First-principles data

DFT-r2SCAN gives Ti4O (Pm-3m, no. 221) a unit cell volume (Z = 1) of 71.30 Å³.

RPBE+D3 predicts that Al4SeS3 (P3m1, no. 156) has a unit cell volume of 182.5 Å³ and a number of formula units Z of 1.

PET-OMat-S (machine-learned potential) predicts that antiperovskite Mn4N (Pm-3m, no. 221) has a volume of the conventional unit cell (Z = 1) of 52.62 Å³.

r2SCAN+D3(BJ)-ATM gives Rh2ZnPdBi8 (Cmmm, no. 65) a volume of the conventional unit cell of 617.3 Å³, a number of atoms in the cell of 24 and a volume per atom of 25.72 Å³.

DFT-r2SCAN predicts that Sc2FeCo5B2 (P4/mbm) has a cell volume V of 221.0 Å³, a number of atoms in the cell of 20 and a volume per atom of 11.05 Å³.

LAK predicts that Ru4Al3Ge (Im-3m, no. 229) has a unit cell volume (Z = 2) of 218.3 Å³.

r2SCAN+rVV10 predicts that Tl2BiSbSe4 (Imma, no. 74) has a cell volume V (32 atoms) of 913.9 Å³.

optB88-vdW gives CoNiCu (P3m1, no. 156) a unit cell volume (Z = 1) of 33.41 Å³ and a volume per atom of 11.14 Å³.

DFT-HSE06 predicts that InGa5Al2As8 (C2) has a volume of the unit cell (32 atoms) of 754.6 Å³.

DFT-PBEsol predicts that CdAu5Al (P4/mmm, no. 123) has a unit-cell volume of 124.2 Å³ and a number of atoms in the cell of 7.

MACE-MPA-0+D3(BJ) (machine-learned potential) predicts that Sc2YAlO6 (R3, no. 146) has a unit cell volume (hexagonal axes) of 339.0 Å³ and a number of formula units Z of 3.

r2SCAN+rVV10 predicts that Cs2K2ZnSb2 (R-3m, no. 166) has a unit cell volume (hexagonal axes, Z = 3) of 990.8 Å³.